First-principles data

Formula	Symmetry	Functional	Remark	Result
CaRb₂Br₄	C2/m	GGA-PBEsol	-	unit cell volume (14 atoms) 480.3 Å³; volume per atom 34.30 Å³
TiAl₂	Immm	EAM (force field)	doubtful: it relaxed to a cell whose proportions differ from the given one's by over 8%	unit-cell volume (Z = 2) 103.8 Å³
BiSnPt₆	I4mm	r²SCAN	-	conventional cell volume 859.7 Å³; number of atoms in the cell 48; volume per atom 17.91 Å³
ScMg₂SbN₄	Pmn2₁	SevenNet-l3i5+D3(BJ) (machine-learned potential)	-	conventional cell volume 216.8 Å³; number of formula units Z 2
Fe₁₉Ge₁₂	C2	r²SCAN	-	unit cell volume (62 atoms) 825.2 Å³
W₂TiTa₂C₅	C2/m	GGA-PBEsol	-	conventional cell volume (Z = 2) 209.4 Å³
SrLu2Se4	Fd-3m	SOGGA	-	unit cell volume 1680 Å³; number of atoms in the cell 56; volume per atom 30.00 Å³
TiZrZn2	Fm-3m	vdW-DF-cx	-	unit cell volume 263.9 Å³; number of formula units Z 4
In₂MgSe₄	I4̄	vdW-DF3-opt2	-	volume of the unit cell 396.2 Å³; number of atoms in the cell 14; volume per atom 28.30 Å³
AgAl7	Cmmm	BEEF-vdW	-	conventional cell volume 266.4 Å³; number of formula units Z 2
Ni₂CuSe₄	C2/m	HSE	-	cell volume 247.0 Å³; number of atoms in the cell 14
CTe₂	P4₂/mnm	r2SCAN+rVV10	-	unit cell volume (6 atoms) 214.1 Å³
Al₃ScYN₅	Cm	SevenNet-0 (machine-learned potential)	-	unit-cell volume (20 atoms) 215.4 Å³
CdPb₅Te₆	C2/m	r²SCAN	-	unit cell volume (24 atoms) 811.5 Å³
NiCoSi₄	C2/m	PET-OMat-S (machine-learned potential)	-	volume of the conventional unit cell (12 atoms) 155.4 Å³; volume per atom 12.95 Å³
Zr₃HfO₈	C2/c	MACE-MPA-0+D3(BJ) (machine-learned potential)	-	unit cell volume (48 atoms) 548.4 Å³; volume per atom 11.43 Å³